Simulation summary

Within r2SCAN+rVV10, amorphous silicon-nitrogen-oxygen (58 at.% Si, 33 at.% N and 9 at.% O, 2.595 g/cc) (remark: a learned potential made the glass) is found to have a harmonic heat capacity (500 K) of 0.920 J/(g K) and a harmonic heat capacity (600 K) of 0.971 J/(g K).
amorphous Ga-Sn-O (cation ratio Ga:Sn = 59:41) was studied in r2SCAN+rVV10 (remark: a learned potential made the glass), where its harmonic heat capacity (500 K) equals 0.511 J/(g K) and its harmonic heat capacity (600 K) equals 0.529 J/(g K).
Within DFT-r2SCAN, amorphous Fe60Co28Zr12 (remark: a learned potential made the glass) is found to have a harmonic heat capacity (100 K) of 0.232 J/(g K), a harmonic heat capacity (150 K) of 0.309 J/(g K), a harmonic heat capacity (200 K) of 0.347 J/(g K), a harmonic heat capacity (250 K) of 0.367 J/(g K), a harmonic heat capacity (300 K) of 0.379 J/(g K) and a harmonic heat capacity (400 K) of 0.392 J/(g K).
amorphous (Hf₀.₅Zr₀.₃₁Si₀.₁₉)O₂ was studied in r2SCAN+rVV10 (remark: a learned potential made the glass), where its harmonic heat capacity (100 K) equals 0.139 J/(g K), its harmonic heat capacity (150 K) equals 0.214 J/(g K), its harmonic heat capacity (200 K) equals 0.272 J/(g K), its harmonic heat capacity (250 K) equals 0.317 J/(g K), its harmonic heat capacity (300 K) equals 0.350 J/(g K) and its harmonic heat capacity (400 K) equals 0.395 J/(g K).
Within r2SCAN+rVV10, amorphous P-doped SiO₂ (8 cation % P) (remark: a learned potential made the glass) is found to have a harmonic heat capacity (500 K) of 0.967 J/(g K) and a harmonic heat capacity (600 K) of 1.03 J/(g K).
Within r2SCAN+rVV10, amorphous Hf₂₄.₈Y₈Mg₇.₂O₄₂N₁₈ (remark: a learned potential made the glass) is found to have a harmonic heat capacity (500 K) of 0.358 J/(g K) and a harmonic heat capacity (600 K) of 0.369 J/(g K).
amorphous Ti36Ta26Y20Zr18 oxide was studied in r2SCAN+rVV10 (remark: a learned potential made the glass), where its harmonic heat capacity (500 K) equals 0.511 J/(g K) and its harmonic heat capacity (600 K) equals 0.530 J/(g K).
Within r2SCAN+rVV10, amorphous Si₃₆.₅Zr₅O₁₀N₄₈.₆ (remark: a learned potential made the glass) is found to have a harmonic heat capacity (100 K) of 0.166 J/(g K), a harmonic heat capacity (150 K) of 0.299 J/(g K), a harmonic heat capacity (200 K) of 0.421 J/(g K), a harmonic heat capacity (250 K) of 0.528 J/(g K), a harmonic heat capacity (300 K) of 0.619 J/(g K) and a harmonic heat capacity (400 K) of 0.753 J/(g K).
amorphous germanium-antimony-tellurium-selenium (10 at.% Ge, 11 at.% Sb, 12 at.% Te and 67 at.% Se) was studied in r2SCAN+rVV10 (remark: a learned potential made the glass), where its harmonic heat capacity (500 K) equals 0.276 J/(g K) and its harmonic heat capacity (600 K) equals 0.277 J/(g K).
amorphous Y-doped HfO₂ (12 cation % Y) was studied in r2SCAN+rVV10 (remark: a learned potential made the glass), where its harmonic heat capacity (100 K) equals 0.120 J/(g K), its harmonic heat capacity (150 K) equals 0.177 J/(g K), its harmonic heat capacity (200 K) equals 0.223 J/(g K), its harmonic heat capacity (250 K) equals 0.257 J/(g K), its harmonic heat capacity (300 K) equals 0.281 J/(g K) and its harmonic heat capacity (400 K) equals 0.313 J/(g K).
amorphous tungsten-molybdenum-silicon (50 at.% W, 31 at.% Mo and 19 at.% Si) was studied in DFT-r2SCAN (remark: a learned potential made the glass), where its harmonic heat capacity (100 K) equals 0.118 J/(g K), its harmonic heat capacity (150 K) equals 0.150 J/(g K), its harmonic heat capacity (200 K) equals 0.166 J/(g K), its harmonic heat capacity (250 K) equals 0.176 J/(g K), its harmonic heat capacity (300 K) equals 0.181 J/(g K) and its harmonic heat capacity (400 K) equals 0.188 J/(g K).
amorphous Ti61Ta33Nb6 oxide was studied in r2SCAN+rVV10 (remark: a learned potential made the glass), where its harmonic heat capacity (500 K) equals 0.540 J/(g K) and its harmonic heat capacity (600 K) equals 0.561 J/(g K).